First-principles data

Within DFT (r2SCAN), orthorhombic ordered Ta0.4Nb0.6 (Fmmm) is found to have a unit-cell volume of 361.3 Å³ and a number of atoms in the cell of 20.
Within PET-OMAD-S (machine-learned potential), monoclinic Ga3In2P4Sb (Cm) is found to have a unit-cell volume of 473.7 Å³ and a number of formula units Z of 2.
Within DFT (LDA), trigonal Ga5InN5Sb (P3m1) is found to have a unit-cell volume (12 atoms) of 169.7 Å³ and a volume per atom of 14.14 Å³.
Within DFT (LDA), tetragonal MnRbS2 (I-4m2) (remark: not the ground state; doubtful) is found to have a unit-cell volume of 165.5 Å³ and a number of atoms in the cell of 8.
orthorhombic ScSbTe3 (Pnma) was studied in r2SCAN+rVV10, where its unit-cell volume equals 649.0 Å³ and its number of formula units Z equals 4.
Within DFT (r2SCAN), K5PdSbH2 (P4/mmm) is found to have a unit-cell volume (9 atoms) of 275.3 Å³.
BePb3S2Te2 (R3m) was studied in DFT (PBEsol), where its unit-cell volume (hexagonal axes, Z = 3) equals 770.0 Å³.
Within r2SCAN+rVV10, SrIn2Ge2As2 (R-3m) is found to have a unit-cell volume (hexagonal axes) of 557.3 Å³ and a number of formula units Z of 3.
face-centered cubic palladium was studied in GFN1-xTB (tight binding), where its unit-cell volume (4 atoms) equals 63.24 Å³.
Within rSCAN, orthorhombic AlB2P2As (Imm2) is found to have a unit-cell volume of 179.6 Å³ and a number of atoms in the cell of 12.
monoclinic Hf3S4Se2 (Cm) was studied in PBE+D3(BJ), where its unit-cell volume (Z = 2) equals 404.3 Å³ and its volume per atom equals 22.46 Å³.
CrMn2Ni9 (P4/mmm) was studied in DFT (r2SCAN), where its unit-cell volume equals 133.2 Å³ and its number of atoms in the cell equals 12.
orthorhombic Ti2NbZrO8 (C222) was studied in PET-OMat-S (machine-learned potential), where its unit-cell volume (24 atoms) equals 312.3 Å³ and its volume per atom equals 13.01 Å³.
monoclinic NpPdBa2S6 (C2/m) was studied in r2SCAN+rVV10, where its unit-cell volume equals 980.0 Å³ and its number of atoms in the cell equals 40.
cubic InScPbCa (F-43m) was studied in DFT (PBEsol), where its unit-cell volume (Z = 4) equals 404.9 Å³.
Within r2SCAN+rVV10, monoclinic C13H17BrN2O (P21) is found to have a unit-cell volume (Z = 2) of 635.1 Å³.
Within revTPSS, orthorhombic Re2P (Pnma) is found to have a unit-cell volume of 160.9 Å³ and a number of atoms in the cell of 12.
MoSi2-type Pd2Hf was studied in DFT (r2SCAN), where its unit-cell volume (Z = 2) equals 100.7 Å³ and its volume per atom equals 16.78 Å³.
AlZrSiN (P63mc) was studied in DFT (PBEsol), where its unit-cell volume (Z = 2) equals 107.1 Å³.
trigonal SrMg2O3 (P-3m1) was studied in DFT (r2SCAN), where its unit-cell volume (Z = 1) equals 70.09 Å³ and its volume per atom equals 11.68 Å³.
Within DFT (r2SCAN), V2Cr2C3 (Cmcm) is found to have a unit-cell volume (28 atoms) of 262.6 Å³.
Within DFT (r2SCAN), tetragonal Ga2ZnBaGe (I-4m2) is found to have a unit-cell volume of 221.8 Å³ and a number of atoms in the cell of 10.
ZnSnN2 (R3m) was studied in DFT (LDA), where its unit-cell volume (hexagonal axes, Z = 3) equals 157.1 Å³ and its volume per atom equals 13.09 Å³.
rhombohedral AuCoSi4 (R-3m) was studied in PET-OMAD-S (machine-learned potential), where its unit-cell volume (hexagonal axes, 18 atoms) equals 266.9 Å³.